Calculated properties

Task: estimate the DFT-r2SCAN result for K3OsH7 (Fmm2).
Answer: shortest Os–H distance 1.66 Å and shortest K–H distance 2.55 Å

Q: What does DFT-r2SCAN give for tetragonal Pd2LaGeSb (P4/nmm, No. 129)?
A: The shortest Pd–Ge distance is 2.52 Å, the shortest Pd–Sb distance is 2.63 Å and the shortest La–Ge distance is 3.35 Å.

Task: estimate the r2SCAN+rVV10 result for monoclinic ScCeTl2Se4 (P2/m, No. 10).
Answer: shortest Sc–Se distance 2.75 Å, shortest Ce–Se distance 2.94 Å and shortest Tl–Se distance 3.21 Å

Task: estimate the DFT-r2SCAN result for Co3RuS8 (R-3).
Answer: NN S–S separation 2.09 Å, shortest Co–S distance 2.32 Å and shortest Ru–S distance 2.35 Å

Task: estimate the r2SCAN+rVV10 result for LiPaICl4 (C2/m).
Answer: shortest Li–Cl distance 2.29 Å, shortest Pa–Cl distance 2.64 Å and shortest Pa–I distance 3.11 Å

Q: What does r2SCAN+rVV10 give for monoclinic Sr6PN (C2/m, No. 12)?
A: The shortest Sr–N distance is 2.66 Å and the shortest Sr–P distance is 2.97 Å.

Q: What does DFT-r2SCAN give for cubic In2GeF6 (Fm-3m, No. 225)?
A: The shortest Ge–F distance is 1.81 Å and the shortest In–F distance is 3.03 Å.

Task: estimate the r2SCAN+U result for monoclinic CrCuNaCl6 (C2, No. 5).
Answer: shortest Cr–Cl distance 2.31 Å, shortest Cu–Cl distance 2.33 Å and shortest Na–Cl distance 2.76 Å

Q: What does r2SCAN+rVV10 give for orthorhombic SiH2ClF (Cmc21, No. 36)?
A: The shortest Si–H distance is 1.47 Å, the shortest Si–F distance is 1.60 Å and the shortest Si–Cl distance is 2.04 Å.

Task: estimate the r2SCAN+U result for K4BaNp3O12 (Im-3m).
Answer: shortest Np–O distance 1.88 Å, shortest Ba–O distance 2.50 Å and shortest K–O distance 3.10 Å

Q: What does DFT-r2SCAN give for tetragonal MoNb4Sb4 (I4/m, No. 87)?
A: The shortest Nb–Sb distance is 2.79 Å and the shortest Nb–Mo distance is 2.90 Å.

Q: What does DFT-r2SCAN give for orthorhombic In5Ag2Sr (Immm, No. 71)?
A: The shortest Ag–In distance is 2.75 Å and the shortest Sr–Ag distance is 3.50 Å.

Q: What does r2SCAN+rVV10 give for tetragonal Sr2Ba2As2O (I4/mmm, No. 139)?
A: The shortest Sr–O distance is 2.45 Å, the shortest Ba–O distance is 2.93 Å and the shortest Sr–As distance is 3.32 Å.

Task: estimate the DFT-r2SCAN result for monoclinic PbGeP2O8 (C2/m, No. 12).
Answer: shortest P–O distance 1.51 Å, shortest Ge–O distance 1.83 Å and shortest Pb–O distance 2.61 Å

Task: estimate the DFT-r2SCAN result for La2Ir4Sn3Ge (P-4m2).
Answer: shortest Ir–Ge distance 2.59 Å, shortest Ir–Sn distance 2.59 Å and shortest La–Ir distance 3.40 Å

Q: What does DFT-r2SCAN give for Sc3Co2Cu (P4/mmm)?
A: The shortest Sc–Co distance is 2.70 Å and the shortest Sc–Cu distance is 2.81 Å.